DFT results

According to PBEsol, Al3Ga3N3P2As (P1, No. 1) has a mean density of states in a window of roughly ±0.4 eV centred on EF of 0.044 states/eV per atom.
At the r2SCAN+rVV10 level, non-crystalline In2O3-SnO2-HfO2 (molar ratio 61.3:27.4:11.3) (remark: a learned potential made the glass) shows a density d of 6.97 g/cm3.